Calculated properties

| compound | symmetry | case | theory | remark | result |
|---|---|---|---|---|---|
| zinc-blende AlP | F-43m | Al on P's site | r2SCAN with HSE06 band edges | further charges may be stable | Franck-Condon shift d_FC for capture of a hole by a center of charge 0 0.37 eV; mean energy of the phonons coupled to hole capture by a centre of charge 0 33 meV; Huang–Rhys factor (lower bound) for hole capture in the 0 charge state 11.1 |
| stannite-type ZnCu₂GeS₄ | - | Va_{Ge} | r2SCAN with HSE06 band edges | - | Franck-Condon shift d_FC for capture of a hole by a center of charge -2 0.09 eV; full width at half maximum of the emission band at 300 K for hole capture at charge -2 0.16 eV |
| VMgCuO₄ | Cmcm, no. 63 | Mg_{V} | r2SCAN with HSE06 band edges | further charges may be stable | Franck-Condon shift d_FC for capture of a hole by a center of charge -2 0.25 eV; mean energy of the phonons coupled to hole capture by a centre of charge -2 48 meV; Huang–Rhys factor (lower bound) for hole capture in the -2 charge state 5.2 |